ordered YGe<sub>0.5</sub>Si<sub>0.5</sub> (space group Pmc2<sub>1</sub>, no. 26) / DFT-r2SCAN / unscreened plasma energy of free electrons: 3.63 eV / least unscreened plasma energy over polarisations: 2.25 eV / lowest plasmon: 14.94 eV / sunlight absorbed by an opaque piece: 52 % / daylight through a 10 nm film: 30 % / width of hyperbolic range: 0.23 eV
wilkmanite (trinickel tetraselenide) / DFT-r2SCAN / unscreened plasma energy of free electrons: 3.38 eV / least unscreened plasma energy over polarisations: 3.22 eV / lowest plasmon: 21.48 eV / plasmonic quality −ε1/ε2 at 633 nm: 0.46 / sunlight absorbed by an opaque piece: 40 % / daylight through a 10 nm film: 29 %
TiRuIr<sub>2</sub> (space group P4/mmm, no. 123) / DFT-r2SCAN / unscreened plasma energy of free electrons: 6.90 eV / lowest plasmon: 12.39 eV / sunlight absorbed by an opaque piece: 33 % / daylight through a 10 nm film: 10 % / width of hyperbolic range: 0.00 eV / mean interband ε2 from 800 to 2500 nm: 43
Hf<sub>2</sub>FeAg (space group P4/mmm, no. 123) / DFT-r2SCAN / unscreened plasma energy of free electrons: 4.24 eV / least unscreened plasma energy over polarisations: 3.09 eV / lowest plasmon: 13.45 eV / sunlight absorbed by an opaque piece: 44 % / daylight through a 10 nm film: 30 % / width of hyperbolic range: 0.00 eV
Ni2IrSn (space group P4/mmm) / DFT-r2SCAN / unscreened plasma energy of free electrons: 4.04 eV / least unscreened plasma energy over polarisations: 3.19 eV / lowest plasmon: 16.48 eV / plasmonic quality −ε1/ε2 at 633 nm: 0.13 / sunlight absorbed by an opaque piece: 38 % / daylight through a 10 nm film: 18 %
Ta<sub>5</sub>Mo<sub>4</sub>Pt (space group P4/mmm, no. 123) / DFT-r2SCAN / unscreened plasma energy of free electrons: 4.72 eV / least unscreened plasma energy over polarisations: 4.14 eV / lowest plasmon: 23.21 eV / plasmonic quality −ε1/ε2 at 633 nm: 0.12 / sunlight absorbed by an opaque piece: 36 % / daylight through a 10 nm film: 20 %
ordered ScPdGa<sub>1.5</sub>Al<sub>0.5</sub> (space group Cm, no. 8) / DFT-r2SCAN / unscreened plasma energy of free electrons: 4.13 eV / least unscreened plasma energy over polarisations: 3.60 eV / lowest plasmon: 14.34 eV / plasmonic quality −ε1/ε2 at 633 nm: 0.07 / sunlight absorbed by an opaque piece: 43 % / daylight through a 10 nm film: 25 %
NiPd<sub>4</sub>AlP (space group P4/mmm, no. 123) / DFT-r2SCAN / unscreened plasma energy of free electrons: 2.98 eV / least unscreened plasma energy over polarisations: 2.81 eV / lowest plasmon: 18.26 eV / plasmonic quality −ε1/ε2 at 633 nm: 0.45 / sunlight absorbed by an opaque piece: 35 % / daylight through a 10 nm film: 21 %